Computed values

1. tetragonal In2 La4 N1 (I4/mmm): r²SCAN+rVV10 cell volume 422.0 Å³, number of atoms in the cell 14, volume per atom 30.14 Å³
2. hexagonal S3 Se1 V2 (P-6m2): PBE+D3(BJ) conventional cell volume 205.2 Å³, number of formula units Z 2, volume per atom 17.10 Å³
3. TaRu2 (Fd-3m): PET-OMAD-S (machine-learned potential) unit cell volume (24 atoms) 361.6 Å³
4. trigonal Ba2 Mg1 Sb2 (P-3m1): PET-OMat-S (machine-learned potential) cell volume V (5 atoms) 200.3 Å³, volume per atom 40.07 Å³
5. tetragonal Ca1 Cu1 Ge2 Si1 (I4mm): PET-OMat-S (machine-learned potential) cell volume (Z = 2) 188.0 Å³
6. PbSbO2Cl (Cmcm): r²SCAN+rVV10 unit cell volume 371.0 Å³, number of atoms in the cell 20
7. PbHgSeTe (P3m1): DFT-PBE volume of the unit cell (Z = 1) 152.8 Å³, volume per atom 38.21 Å³
8. tetragonal Cr8 Nb3 Ta1 (P-4m2): DFT-r2SCAN volume of the unit cell 163.9 Å³, number of formula units Z 1
9. cubic Mn2 Si1 W1 (Fm-3m): DFT-r2SCAN volume of the unit cell 190.6 Å³, number of atoms in the cell 16, volume per atom 11.91 Å³
10. NaOs3O9 (P-3m1): DFT-r2SCAN unit cell volume (Z = 1) 159.8 Å³
11. orthorhombic Au1 Bi1 (Cmcm): DFT-r2SCAN unit-cell volume 194.5 Å³, number of formula units Z 4
12. A15 Cr3Si: PBE0 volume of the unit cell 116.2 Å³, number of atoms in the cell 8, volume per atom 14.53 Å³
13. tetragonal Ba1 Ca1 Mn1 O4 (I4mm): DFT-HSE06 volume of the unit cell (Z = 2) 184.7 Å³
14. cubic Ag3 Fe1 (Pm-3m): WC (remark: not the ground state) volume of the conventional unit cell (4 atoms) 63.96 Å³, volume per atom 15.99 Å³
15. tetragonal Al2 Lu3 (P4/mbm): r²SCAN+rVV10 unit cell volume (10 atoms) 237.5 Å³
16. hexagonal Hf1 N1 Pt1 Zr1 (P-6m2): DFT-r2SCAN volume of the unit cell 124.6 Å³, number of atoms in the cell 8